Ba2PdAu (No. 123) by DFT-r2SCAN → energy above the hull (EAH) 42 meV per atom, cohesion energy 3.55 eV per atom, total DOS at the Fermi energy 0.48 per eV per atom, band-structure Sommerfeld coefficient γ_band 4.48 mJ/(mol K²), calculated density 7.93 g/cm3, formation energy with SOC -0.640 eV per atom
Yb3BiRu4O14 (No. 166) by DFT-r2SCAN → energy above the hull (EAH) 3 meV per atom, cohesion energy 5.34 eV per atom, total DOS at the Fermi energy 0.81 per eV per atom, band-structure Sommerfeld coefficient γ_band 41.8 mJ/(mol K²), calculated density 8.60 g/cm3, formation energy with SOC -1.999 eV per atom
Sc2SnC (No. 194) by DFT-r2SCAN → energy above the hull (EAH) 0.0 meV per atom, cohesion energy 5.52 eV per atom, total DOS at the Fermi energy 0.41 per eV per atom, band-structure Sommerfeld coefficient γ_band 3.88 mJ/(mol K²), calculated density 5.02 g/cm3, formation energy with SOC -0.787 eV per atom
ZrIn2Al (I4/mmm) by DFT-r2SCAN → energy above the hull (EAH) 54 meV per atom, cohesion energy 3.87 eV per atom, total DOS at the Fermi energy 0.30 per eV per atom, band-structure Sommerfeld coefficient γ_band 2.84 mJ/(mol K²), calculated density 7.00 g/cm3
Y6Ge2PS3 (No. 12) by DFT-r2SCAN → energy above the hull (EAH) 15 meV per atom, cohesion energy 5.58 eV per atom, total DOS at the Fermi energy 0.18 per eV per atom, band-structure Sommerfeld coefficient γ_band 5.0 mJ/(mol K²), calculated density 4.82 g/cm3
Ba3Ga8 (Immm) by DFT-r2SCAN → energy above the hull (EAH) 15 meV per atom, cohesion energy 3.15 eV per atom, total DOS at the Fermi energy 0.37 per eV per atom, band-structure Sommerfeld coefficient γ_band 9.6 mJ/(mol K²), calculated density 5.67 g/cm3
Y2Zn4Ga3Al (P-4m2) by DFT-r2SCAN → energy above the hull (EAH) 8 meV per atom, cohesion energy 3.13 eV per atom, total DOS at the Fermi energy 0.23 per eV per atom, band-structure Sommerfeld coefficient γ_band 5.5 mJ/(mol K²), calculated density 6.26 g/cm3
BaNi3Si2 (No. 194) by DFT-r2SCAN → energy above the hull (EAH) 41 meV per atom, cohesion energy 4.72 eV per atom, total DOS at the Fermi energy 0.59 per eV per atom, band-structure Sommerfeld coefficient γ_band 8.28 mJ/(mol K²), calculated density 6.09 g/cm3
Hf5Zr (No. 189) by DFT-r2SCAN → energy above the hull (EAH) 12 meV per atom, cohesion energy 6.25 eV per atom, total DOS at the Fermi energy 0.65 per eV per atom, band-structure Sommerfeld coefficient γ_band 9.18 mJ/(mol K²), calculated density 12.07 g/cm3, formation energy with SOC 0.004 eV per atom
Y2Ni3Ge2 (C2/m) by DFT-r2SCAN → energy above the hull (EAH) 106 meV per atom, cohesion energy 4.90 eV per atom, total DOS at the Fermi energy 0.53 per eV per atom, band-structure Sommerfeld coefficient γ_band 8.75 mJ/(mol K²), calculated density 7.14 g/cm3
Ac2CuMnO6 (No. 12) by r²SCAN+U → energy above the hull (EAH) 0.0 meV per atom, total DOS at the Fermi energy 0.11 per eV per atom, band-structure Sommerfeld coefficient γ_band 2.6 mJ/(mol K²), calculated density 9.09 g/cm3, formation energy with SOC -2.713 eV per atom
Ta4Ir5Ga (No. 47) by DFT-r2SCAN → energy above the hull (EAH) 56 meV per atom, cohesion energy 7.63 eV per atom, total DOS at the Fermi energy 0.63 per eV per atom, band-structure Sommerfeld coefficient γ_band 14.9 mJ/(mol K²), calculated density 18.75 g/cm3, formation energy with SOC -0.604 eV per atom
YScW2C3 (No. 8) by DFT-r2SCAN → energy above the hull (EAH) 25 meV per atom, cohesion energy 7.15 eV per atom, total DOS at the Fermi energy 0.24 per eV per atom, band-structure Sommerfeld coefficient γ_band 3.92 mJ/(mol K²), calculated density 9.14 g/cm3, formation energy with SOC -0.432 eV per atom
Y3InO (No. 1) by r²SCAN+rVV10 → energy above the hull (EAH) 83 meV per atom, cohesion energy 5.24 eV per atom, total DOS at the Fermi energy 0.44 per eV per atom, band-structure Sommerfeld coefficient γ_band 5.25 mJ/(mol K²), calculated density 5.26 g/cm3
NdCr2B6 (Immm) by DFT-r2SCAN → energy above the hull (EAH) 21 meV per atom, total DOS at the Fermi energy 0.33 per eV per atom, band-structure Sommerfeld coefficient γ_band 6.93 mJ/(mol K²), calculated density 6.07 g/cm3, total magnetic moment without the 4f contribution 0.00 μB per formula unit
Nb3W2Mo (Cmmm) by DFT-r2SCAN → energy above the hull (EAH) 17 meV per atom, cohesion energy 6.88 eV per atom, total DOS at the Fermi energy 0.55 per eV per atom, band-structure Sommerfeld coefficient γ_band 7.80 mJ/(mol K²), calculated density 12.26 g/cm3, formation energy with SOC -0.058 eV per atom